First-principles data

According to DFT-r2SCAN, tetragonal Mn$_{4}$BaSiSb$_{2}$ in P4/mmm, No. 123 has a total magnetic moment per formula unit of 0.00 μB.
At the DFT-PBEsol level, Y2CoTiO6 in R-3 (remark: doubtful; another spin order may be lower) shows a magnetic moment per formula unit of 3.0 μB.
At the r2SCAN+U level, monoclinic PaNiZn$_{2}$O$_{6}$ in C2/c, No. 15 shows a total magnetic moment of 1.0 μB per formula unit.
At the DFT-HSE06 level, Cd2BeTe3 in Cmc21 shows a magnetic moment of 0.00 μB/formula unit.
At the r2SCAN+rVV10 level, Mg3BiAs2P in C2/m shows a total spin moment of 0.00 μB/formula unit.
According to HSE06+D3, tetragonal Hg$_{2}$SiS$_{4}$ in I$\bar{4}$2m, No. 121 has a total magnetic moment of 0.00 μB per formula unit.
At the DFT-r2SCAN level, monoclinic IrHg$_{3}$O$_{6}$ in C2/c, No. 15 shows a total spin moment of 0.00 μB/formula unit.
According to DFT-PBEsol, SmTl3 in Pm-3m (remark: other calculations of this phase find no net moment) has a magnetic moment of 6.05 μB per formula unit.
At the DFT-r2SCAN level, orthorhombic Hg$_{5}$Na in Immm, No. 71 shows a total magnetic moment per formula unit of 0.00 μB.
At the DFT-r2SCAN level, NaAgGa2O4 in P21 shows a total magnetic moment of 0.00 μB per formula unit.
At the DFT-r2SCAN level, Rh2O3 in Pbcn shows a total spin moment of 0.00 μB per formula unit.
At the DFT-PBE level, CsMgVO4 in P63 shows a net magnetic moment of 0.00 μB per formula unit.
At the DFT-r2SCAN level, BaSm2FeS5 in I4/mcm (remark: 4f moments left out; the magnetic order is undecided) shows a magnetic moment per formula unit of 4.00 μB.
At the DFT-HSE06 level, triclinic CuSrS$_{2}$O$_{6}$ in P$\bar{1}$, No. 2 shows a magnetic moment per formula unit of 0.00 μB.
At the DFT-r2SCAN level, V4Al2CN in P-3m1 shows a magnetic moment per formula unit of 0.00 μB.
According to DFT-PBE, cubic In$_{14}$CoFe$_{6}$Zr$_{9}$ in Fm$\bar{3}$m, No. 225 has a total magnetic moment per formula unit of 0.00 μB.
According to rev-vdW-DF2, CoRuBr6 in C2/m (remark: another spin order may be lower) has a net magnetic moment of 2.86 μB per formula unit.
At the DFT-r2SCAN level, monoclinic Hf$_{5}$Sc$_{2}$Ca$_{3}$N$_{10}$ in C2/m, No. 12 shows a net magnetic moment of 0.00 μB per formula unit.
At the DFT-r2SCAN level, Sc2VC2 in C2/c shows a net moment of 0.00 μB per formula unit.
According to DFT-PBE, Hf2VRu3As3 in Ima2 (remark: another spin order may be lower) has a net magnetic moment of 1.41 μB per formula unit.
According to HISS, trigonal Co$_{2}$BaF$_{6}$ in P$\bar{3}$1m, No. 162 has a net magnetic moment per formula unit of 6.00 μB.
At the DFT-r2SCAN level, monoclinic GaMgAgTe$_{3}$ in Cc, No. 9 shows a net moment per formula unit of 0.00 μB.
According to DFT-r2SCAN, orthorhombic Fe$_{14}$MnSi in Cmmm, No. 65 has a magnetic moment of 38.84 μB per formula unit.
According to DFT-r2SCAN, trigonal Zn$_{3}$Li in P$\bar{3}$m1, No. 164 has a total magnetic moment per formula unit of 0.00 μB.
According to DFT-r2SCAN, cubic Mo$_{3}$MgCuNa$_{3}$O$_{12}$ in Ia$\bar{3}$, No. 206 has a magnetic moment of 0.00 μB/formula unit.
According to r2SCAN+rVV10, rhombohedral Te$_{4}$O$_{9}$ in R$\bar{3}$, No. 148 has a net magnetic moment of 0.00 μB per formula unit.
At the DFT-r2SCAN level, cubic InY$_{3}$N in Pm$\bar{3}$m, No. 221 shows a net magnetic moment per formula unit of 0.00 μB.
At the rMS-RPBEl level, tetragonal MnRu in P4/mmm, No. 123 shows a total spin moment per formula unit of 0.00 μB.
According to DFT (LDA), monoclinic TiBrClI in P2$_{1}$/m, No. 11 (remark: doubtful: the cell's symmetry or starting geometry may have kept it from a lower structure) has a magnetic moment of 0.12 μB per formula unit.
At the DFT-r2SCAN level, CuRu2Br6 in Cm (remark: the magnetic order is undecided) shows a net magnetic moment per formula unit of 1.00 μB.
At the DFT-r2SCAN level, Ca5Cu2N6 in I4/mmm shows a total spin moment per formula unit of 3.70 μB.
At the DFT-r2SCAN level, rhombohedral SnSiO$_{3}$ in R$\bar{3}$, No. 148 shows a magnetic moment per formula unit of 0.00 μB.